DFT results

[r2SCAN+rVV10] C12H10Ho2O16 [P-1, no. 2]: elastic constant (C45) = 7.0 GPa, elastic constant (C46) = 2.1 GPa, elastic constant (C56) = 7.4 GPa
[DFT (r2SCAN)] Ta4CN3 [Pm-3m, no. 221]: elastic constant (C11) = 752 GPa, elastic constant (C12) = 151 GPa, elastic constant (C44) = 98.3 GPa
[r2SCAN+U] Fe2MoO4 [C2/m, no. 12]: elastic constant (C11) = 252 GPa, elastic constant (C12) = 143 GPa, elastic constant (C13) = 144 GPa, elastic constant (C22) = 275 GPa, elastic constant (C23) = 144 GPa, elastic constant (C33) = 257 GPa
[DFT (r2SCAN)] V3GeN [Cmcm, no. 63]: elastic constant (C11) = 310 GPa, elastic constant (C12) = 156 GPa, elastic constant (C13) = 180 GPa, elastic constant (C22) = 246 GPa, elastic constant (C23) = 156 GPa, elastic constant (C33) = 401 GPa
[r2SCAN+rVV10] BiSb2 [Cm, no. 8]: elastic constant (C44) = 42.3 GPa, elastic constant (C55) = 31.5 GPa, elastic constant (C66) = 15.8 GPa, elastic constant (C15) = 15.1 GPa, elastic constant (C25) = -13.3 GPa, elastic constant (C35) = 13.5 GPa
[r2SCAN+rVV10] KTlPb2Cl6 [R3]: elastic constant (C15) = -0.5 GPa
[DFT (r2SCAN)] Ba3Rh4Cu2 [C2/m, no. 12]: elastic constant (C44) = 29.5 GPa, elastic constant (C55) = 16.6 GPa, elastic constant (C66) = 15.0 GPa, elastic constant (C15) = -10.7 GPa, elastic constant (C25) = 8.8 GPa, elastic constant (C35) = 13.3 GPa
[DFT (r2SCAN)] Sr2Mg2Ag [C2/c, no. 15]: elastic constant (C44) = 14.5 GPa, elastic constant (C55) = 16.3 GPa, elastic constant (C66) = 10.1 GPa, elastic constant (C15) = -7.7 GPa, elastic constant (C25) = 2.1 GPa, elastic constant (C35) = 0.7 GPa
[r2SCAN+U] CsMnP4O12 [P2_1, no. 4]: elastic constant (C46) = -8.0 GPa
[r2SCAN+rVV10 and r2SCAN] BaI2 [P-62m]: elastic constant (C11) = 41.6 GPa, elastic constant (C12) = 22.1 GPa, elastic constant (C13) = 19.5 GPa, elastic constant (C33) = 33.8 GPa, elastic constant (C44) = 15.3 GPa
[DFT (r2SCAN)] TiV3N4 [Pm-3m]: elastic constant (C11) = 524 GPa, elastic constant (C12) = 160 GPa, elastic constant (C44) = 146 GPa
[DFT (r2SCAN)] Pt4CuSn [C2/m, no. 12]: elastic constant (C11) = 289 GPa, elastic constant (C12) = 191 GPa, elastic constant (C13) = 159 GPa, elastic constant (C22) = 230 GPa, elastic constant (C23) = 187 GPa, elastic constant (C33) = 321 GPa
[DFT (r2SCAN)] Sr2BiMnS5 [Cmc2_1, no. 36]: elastic constant (C11) = 98.6 GPa, elastic constant (C12) = 33.6 GPa, elastic constant (C13) = 36.2 GPa, elastic constant (C22) = 63.0 GPa, elastic constant (C23) = 33.3 GPa, elastic constant (C33) = 65.6 GPa
[DFT (r2SCAN)] KAu(N3)4 [C2/c, no. 15]: elastic constant (C46) = 5.2 GPa
[DFT (r2SCAN)] Mg2ZnSb2 [Ibam]: elastic constant (C11) = 72.4 GPa, elastic constant (C12) = 28.7 GPa, elastic constant (C13) = 35.0 GPa, elastic constant (C22) = 75.5 GPa, elastic constant (C23) = 47.9 GPa, elastic constant (C33) = 66.9 GPa
[r2SCAN+rVV10] VMoTeSe3 [P3m1, no. 156]: elastic constant (C11) = 144 GPa, elastic constant (C12) = 34.4 GPa, elastic constant (C13) = 16.4 GPa, elastic constant (C33) = 45.6 GPa, elastic constant (C44) = 13.1 GPa, elastic constant (C14) = -0.3 GPa